DFT results

Y5N4 in #4
functional: DFT (r2SCAN)
E_f: -1.73 eV atom⁻¹

Li2SrGeTe4 in #121
functional: r²SCAN+rVV10
first-neighbor distance r(Ge–Te): 2.58 Å
first-neighbor distance r(Li–Te): 2.79 Å
first-neighbor distance r(Sr–Te): 3.50 Å